compound & symmetry & system & functional & remark & result \\
\hline
MgPt$_{3}$In$_{5}$ & C2/c & - & r2SCAN & - & states at Fermi level with spin-orbit coupling 0.43 per eV per atom \\
Cs2Ac2NpSe6 & C2/m & - & r2SCAN+rVV10 shifted to the HSE06 gap & - & refractive index at 589 nm (perpendicular to the ab plane) 2.13; refractive index at 589 nm (at 3° from a) 2.30; refractive index at 589 nm (at 3° from b) 2.31 \\
α-cristobalite germanium dioxide & P4$_{1}$2$_{1}$2 & iron substituting for germanium, 1-in-8 replacement & LDA & - & net spin moment of the cell 4 μB; largest spin moment on one atom 3.136 μB \\
InGeO$_{3}$ & P$\bar{3}$1m & - & HLE16 & - & mean electronic relative permittivity 3.465; long-wavelength refractive index (mean over directions) 1.861 \\
ordered Cs$_{0.5}$K$_{0.5}$HgSb$_{0.5}$As$_{0.5}$ & P3m1 & - & r2SCAN+rVV10 & - & volume 34.0 Å³/atom \\
C11H17N3O4S & P-1 & - & r2SCAN+rVV10 & - & mean Bader basin volume (C) 9.0 Å³; mean Bader basin volume (H) 5.2 Å³; mean Bader basin volume (O) 15.0 Å³; mean Bader basin volume (N) 14.5 Å³; mean Bader basin volume (S) 31.1 Å³ \\
V$_{2}$TaSn & Cmcm & - & HSE06 & - & lowest optical phonon at the zone centre (negative if imaginary) 61.17 cm⁻¹ \\
Mg8Al16O31 & R3m & - & r2SCAN & - & net magnetic moment 0.00 μB/atom \\
D03 Ta$_{3}$W & - & - & r2SCAN & - & elastic constant (C11) 328 GPa; elastic constant (C12) 181 GPa; elastic constant (C44) 73.5 GPa \\
ordered Al$_{3}$Te$_{3.5}$Se$_{0.5}$ & Pm & at p = 2 GPa & MS2 & doubtful: the average over energy may be far from the value at the Fermi level itself, and can even change the other way & density of states within about 0.4 eV of the Fermi level 0.194 states/eV per atom \\
C$_{14}$H$_{13}$N$_{3}$ & P$\bar{1}$ & - & r2SCAN+rVV10 & - & mean Bader charge (C) 0.20 e; mean Bader charge (H) 0.08 e; mean Bader charge (N) -1.31 e \\
Hf4NiZn & P4/mcc & - & r2SCAN & - & resistivity times mean free path along worst axis 14.0 ×10⁻¹⁶ Ω m² \\
TiNiCuAl & P$\bar{6}$m2 & - & SevenNet-l3i5 (machine-learned potential) & - & shear modulus (Hill average) 40.34 GPa; Young's modulus (Hill average) 109.9 GPa; elastic constant C11 205.4 GPa; elastic constant C12 119.4 GPa; elastic constant C13 89.96 GPa; elastic constant C33 193.8 GPa \\
34.2Ga$_{2}$O$_{3}$-38.9SiO$_{2}$-26.8WO$_{3}$ glass (mol%) & - & - & r2SCAN+rVV10 & a learned potential made the glass & harmonic heat capacity (500 K) 0.555 J/(g K); harmonic heat capacity (600 K) 0.581 J/(g K) \\
Fr$_{2}$LiTlCl$_{6}$ & Fm$\bar{3}$m & - & HSE06 & - & computed least direct gap 2.86 eV; computed band gap with spin-orbit coupling 2.84 eV; computed least direct gap with spin-orbit coupling 2.84 eV \\
RbZn(HSeO3)2Cl & P2/c & at 300 K & r2SCAN & - & frequency below which heat is carried in 100 nm grains (50%) 39 cm-1; frequency below which heat is carried in 100 nm grains (90%) 190 cm-1 \\
Au$_{4}$Bi$_{3}$Sb & I4/mmm & - & PET-OMat-S (machine-learned potential) & without LO-TO splitting & highest zone-center phonon frequency 111 cm-1 \\
GaAlSb2 & I-42d & Si on Ga's site & r2SCAN+rVV10 with HSE06 band edges & - & zero phonon line (hole capture at charge -1) 1.08 eV; relaxation energy (hole capture at charge -1) 1.13 eV \\
YAg$_{2}$In & Fm$\bar{3}$m & (111) face, outermost layer half a plane of In, subsurface Ag & r2SCAN & - & tensile surface stress averaged over directions 0.7 N/m \\
PbN2I2 & C2/m & - & r2SCAN+rVV10 & - & energy above hull 16 meV/atom; cohesive energy 3.56 eV/atom; density 4.58 g/cm³; formation energy with spin-orbit coupling -0.390 eV/atom \\
magnesium hexafluorosilicate & Fm$\bar{3}$m & - & DD-PBE0 & - & computed smallest direct gap 14.35 eV \\
LaGa$_{4}$ & I4/mmm & - & r2SCAN & - & formation energy -0.56 eV/atom \\
Hf$_{3}$TiN & C2/m & isolated Cd solute atom & r2SCAN & - & heat of solution of Cd 1.03 eV; heat of solution of Cd at saturation 1.26 eV; change of volume by one atom of Cd -1.4 Å³ \\
Na$_{5}$AuO$_{2}$Se & P4/mmm & - & r2SCAN & - & bulk modulus 39 GPa \\